Crystal  Symmetry  Case  Theory  Remark  Result
chromium(III) selenide  #163  Ti_{Cr} defect (site 2 of 3), site fraction 1/16  PBEsol  -  ΔE_sub -1.79 eV
Cs4BaV6O18  #161  -  r2SCAN  -  average Bader volume per Cs atom 35.2 Å^3; average Bader volume per Ba atom 24.7 Å^3; average Bader volume per V atom 7.8 Å^3; average Bader volume per O atom 18.6 Å^3
Sr6Sc2Al4O15  C2  (100) surface, ending in O over O and Al, from the bulk band edges  HSE06  -  E_vac − E_VBM 7.47 eV
RhSbP  #14  v_{Rh} defect  r2SCAN with HSE06 band edges  further charges may be stable  charge-state transition level (-1/0) referenced to the VBM 0.37 eV; charge-state transition level (-1/0) under the CBM 0.36 eV
C12H14ClN5O2S  P-1  -  r2SCAN+rVV10  -  NN H–O separation 0.97 Å; NN H–N separation 1.02 Å; NN C–H separation 1.08 Å; NN C–N separation 1.15 Å; NN C–O separation 1.36 Å; shortest C–C bond length 1.38 Å
ScAlPAs  #8  -  HISS+SOC  -  calculated band gap 2.27 eV
Ta3B2  P4/mbm  -  WC  -  calculated band gap 0.00 eV
Li2CuO2  Immm  -  r2SCAN+U  -  absolute value of the nuclear quadrupole coupling constant of copper 21.5 MHz; max. NQR freq. (Cu) 10.8 MHz; principal EFG component Vzz at the O site -4.04 ×10²¹ V/m²; oxygen electric field gradient (EFG) asymmetry parameter 0.40; absolute value of the nuclear quadrupole coupling constant of oxygen 2.50 MHz; max. NQR freq. (O) 0.729 MHz
Hf2MoSi2  #127  -  r2SCAN  -  atomic volume 16.6 Å³/atom
Na3Sr(CO3)(PO4)  #4  -  r2SCAN  signs depend on the cell's orientation  r43 Pockels coefficient -0.18 pm/V; r12 Pockels coefficient -0.07 pm/V
Y2Ru3IrGe4  #115  -  r2SCAN  -  resistivity × MFP, worst axis 20.8 ×10⁻¹⁶ Ω m²
Mg9N2Te6  #217  -  r2SCAN+rVV10  -  density 3.97 g cm⁻³; cohesive energy of the solid 3.18 eV atom⁻¹
Sc4GaSnC2  #187  -  r2SCAN  -  atomic volume 17.7 Å³/atom
HoHSe  #187  -  r2SCAN  signs depend on the cell's orientation  e22 0.32 C/m²
Ca2OTe  #129  -  HSE06  -  calculated band gap 2.77 eV
Pu2C3-type gadolinium sesquicarbide  -  -  r2SCAN  metallic, and in good metals electrons carry most of the heat  Pugh's ratio B/G 1.64; compressional wave velocity 5.14 km s⁻¹; sound velocity vT (shear mode) 2.98 km s⁻¹; vm 3.30 km s⁻¹; Debye temperature 403 K; glass limit of κ_lat 1.0 W/m·K
Ag3NpCl7  #8  -  r2SCAN+rVV10  -  NN Ag–Cl separation 2.51 Å; NN Np–Cl separation 2.60 Å
P42/mnm TaO2(100) on F-43m GaN(110)  -  -  r2SCAN+rVV10  -  minimum atom–atom distance between film and substrate 1.88 Å; interface dipole 1.04 eV
KCrSe2  #160  -  r2SCAN shifted to the HSE06 gap  -  calculated E_onset − Eg 0.53 eV; optical absorption edge at 10 μm⁻¹ (direct transitions only) 2.36 eV; direct-transition absorption coefficient α(589 nm) 0.00 per μm; limiting efficiency of a 0.5-micrometre-thick solar cell based on the direct absorption spectrum 13.9 %
CrFeAs2  #58  -  r2SCAN  -  atomic volume 16.1 Å³/atom
YSi  Pnma  -  r2SCAN  -  second-order elastic constant C11 169 GPa; second-order elastic constant C12 63.5 GPa; second-order elastic constant C13 47.7 GPa; second-order elastic constant C22 186 GPa; second-order elastic constant C23 35.0 GPa; second-order elastic constant C33 194 GPa
AgCoTe4  C2/m  -  r2SCAN+rVV10  -  free-carrier plasma energy without interband screening 3.04 eV; minimum Drude plasma frequency over polarization directions 2.04 eV; first (lowest) plasmon energy 17.08 eV; negative of the ratio of the real to the imaginary part of the permittivity at 633 nm 0.13; solar absorptance αs (opaque) 41 %; luminous transmittance of a 10 nm thick film 19 %
BiIn3Te6  #11  Te_{i} defect, at the allowed chemical potentials that minimize its formation energy  r2SCAN+rVV10 with HSE06 band edges  further charges may be stable  E_f(q = 0, EF = E_VBM) 0.65 eV; E_f(q = -2, EF = E_VBM) 1.56 eV
SrMgGe  Pnma  Li on Mg's site  HSE06  -  charge-state transition level (-1/0) referenced to the VBM 0.00 eV; charge-state transition level (-1/0) under the CBM 0.39 eV